{"compound": "Ca2PtSi", "space_group": "R3m", "method": "r²SCAN+SOC", "density of states within about 0.4 eV of the Fermi energy [states/eV per atom]": 0.616}
{"compound": "Sr3Ca3Si10", "space_group": "C2", "method": "DFT-HSE06", "density of states within about 0.4 eV of the Fermi energy [states/eV per atom]": 0.307}
{"compound": "LuCuSi", "space_group": "P63/mmc", "method": "rSCAN", "density of states within about 0.4 eV of the Fermi energy [states/eV per atom]": 0.346}
{"compound": "PuAl3", "space_group": "Pm-3m", "method": "LDA (VWN)", "density of states within about 0.4 eV of the Fermi energy [states/eV per atom]": 1.101, "highest spin moment of any atom [μ_B]": 4.859}
{"compound": "MnCo2Pd9", "space_group": "P4/mmm", "system": "on the lattice of MnCo2Ni9", "method": "DFT-r2SCAN", "density of states within about 0.4 eV of the Fermi energy [states/eV per atom]": 0.748, "spin polarisation near the Fermi level [%]": -31.53, "G_Hill [GPa]": 185.5, "isotropic Young's modulus in the Voigt–Reuss–Hill (VRH) scheme [GPa]": 507.4, "C11 [GPa]": 761.7, "C12 [GPa]": 594.0}
{"compound": "Hf2Pd2Ni2ZnGa", "space_group": "P-4m2", "system": "1/1 SL", "method": "OFR2", "density of states within about 0.4 eV of the Fermi energy [states/eV per atom]": 0.594}
{"compound": "RuNiCu", "space_group": "P3m1", "system": "silver incorporated on the ruthenium sublattice (AgRu), substitution level 1/9", "method": "DFT-HSE06", "density of states within about 0.4 eV of the Fermi energy [states/eV per atom]": 0.668}
{"compound": "Ba2Zn3GaSn4", "space_group": "P-4m2", "method": "DFT-r2SCAN", "density of states within about 0.4 eV of the Fermi energy [states/eV per atom]": 0.273}